Calculated properties

formula & space group & system & method & remark & result \\
\hline
ordered Cd0.2Mg0.8S0.8Se0.2 & I-4m2 & -4.5% biaxial strain in the (110) plane, other dimensions held & r2SCAN & - & E_strained − E_unstrained 40.33 meV per atom; average of the two in-plane principal stresses (tension taken as positive) -6.587 GPa \\
ordered Sc0.25Ga0.25Al0.5N & Cmmm & -1.5% uniaxial strain along [100] & PET-OMAD-S (machine-learned potential) & - & E_strained − E_unstrained 2.736 meV per atom; longitudinal stress in uniaxial tension (+) or compression (−) -6.433 GPa \\
GaB3Sb2As2 & Cm & -1% uniaxial strain along [010] & r2SCAN & - & E_strained − E_unstrained 1.009 meV per atom; longitudinal stress in uniaxial tension (+) or compression (−) -1.722 GPa \\
gold & Fm-3m & +3% uniaxial strain along [001] & OFR2 & doubtful: the k-mesh, or the interpolation on it, may be too coarse & E_strained − E_unstrained 0.683 meV per atom \\
Ta2MoPd9 & P4/mmm & +2.4% biaxial strain in the (001) plane & EAM (force field) & - & E_strained − E_unstrained -2.184 meV per atom; average of the two in-plane principal stresses (tension taken as positive) -1.101 GPa \\
Cd5Sn3Se8 & R-3m & +3% biaxial strain in the (0001) plane, other dimensions held & PET-OMat-S (machine-learned potential) & - & E_strained − E_unstrained 16.43 meV per atom; average of the two in-plane principal stresses (tension taken as positive) 3.254 GPa \\
LaHfNbO6 & P-31c & +1% biaxial strain in the (0001) plane & SevenNet-l3i5+D3(BJ) (machine-learned potential) & - & E_strained − E_unstrained 2.387 meV per atom; average of the two in-plane principal stresses (tension taken as positive) 2.672 GPa \\
ordered Ga0.875Al0.125Se0.625S0.375 & P3m1 & +2.25% shear strain between [1-100] and [11-20] & PET-OMat-S+D3(BJ) (machine-learned potential) & - & E_strained − E_unstrained 1.348 meV per atom; shear stress τ 0.833 GPa \\